MS2 gives CsRbCaClI3 (space group Imm2) (remark: doubtful) a hole effective mass (harmonic mean over directions) of 1.674 m0.

r²SCAN+rVV10 with HSE06 band edges gives a cubic Fe (110) contact to 4H SiC (10-10) (remark: this method failed a lab check: a barrier's change between two metals on one substrate) an n-type Schottky barrier of 1.63 eV and a p-type Schottky barrier of 1.51 eV.

r²SCAN+rVV10 predicts that Cm2SiBr2 (space group P-3m1) has an average volume per atom of 29.9 Å^3/atom.

PET-OMAD-S+D3(BJ) (machine-learned potential) gives In2P2S2Te5Se (space group P1) an average volume per atom of 27.6 Å^3/atom.

r²SCAN+SOC gives conduction electrons in Ba2Sn3O8 (space group C2/m) a S at carrier concentration 1e+18 cm⁻³ and T = 600 K of -461 uV/K, a S at carrier concentration 1e+19 cm⁻³ and T = 600 K of -267 uV/K and a S at carrier concentration 1e+20 cm⁻³ and T = 600 K of -102 uV/K.

r²SCAN with HSE06 band edges predicts that antisite Sr on the Zn sublattice in Sr2ZnO3 (space group Pnma) (at the defect's most favorable μ limit) has an E_f(q = +1, E_F = E_VBM) of 1.29 eV and an E_f(q = 0, E_F = E_VBM) of 1.88 eV.

DFT (r2SCAN) predicts that CoNiZn4 (space group Cmmm) has an electric field gradient (EFG) V_zz at cobalt nuclei of 4.09 ×10²¹ V/m², a (V_xx − V_yy)/V_zz at the Co site of 0.75, a magnitude of the Co quadrupole coupling constant of 41.5 MHz, a highest Co NQR frequency of 8.36 MHz, an electric field gradient (EFG) V_zz at nickel nuclei of -3.26 ×10²¹ V/m² and a (V_xx − V_yy)/V_zz at the Ni site of 0.52.

DFT (r2SCAN) gives CuAu-ordered GaAlAs2 a bulk-to-shear modulus ratio of 1.61, a longitudinal speed of sound of 5.50 km/s, a shear sound velocity of 3.21 km/s, an average sound velocity of 3.56 km/s, a θ_Debye of 374 K and a κ_ph,min of 0.82 W/(m K).

r²SCAN+rVV10 with HSE06 band edges predicts that a Mg substitutional on As in As2Se3 (space group C2/m) (4i site at (0.3, 0, 0.86), under the growth conditions most favorable for the defect) has an E_f(q = +1, E_F = E_VBM) of 0.96 eV, an E_f(q = 0, E_F = E_VBM) of 0.55 eV and an E_f(q = -1, E_F = E_VBM) of 0.55 eV.

DFT (r2SCAN) predicts that BaLaCu2O5 (space group P4/mmm) has a magnitude of the La quadrupole coupling constant of 58.8 MHz, a highest La NQR frequency of 12.6 MHz, an electric field gradient (EFG) V_zz at copper nuclei of -4.44 ×10²¹ V/m², a (V_xx − V_yy)/V_zz at the Cu site of 0.00, a magnitude of the Cu quadrupole coupling constant of 23.6 MHz and a highest Cu NQR frequency of 11.8 MHz.

DFT (r2SCAN) predicts that Ca3AuAl3Si2 (space group P-62m) has a Fermi-level DOS including spin-orbit effects of 0.12 per eV per atom.

DFT-LDA predicts that SrPdH6 (space group R-3m) (-0.75% [0001] uniaxial strain) has an average high-frequency dielectric constant of 5.623, a directionally averaged long-wavelength refractive index of 2.371 and a signed birefringence (n_ε − n_ω) of 0.090.